Calculations on In2Al4AsPSb4 in Cm with r²SCAN yield an energy of mixing from InAl2PSb2 and InAl2AsSb2 in the P3m1 structure of -0.347 meV/atom.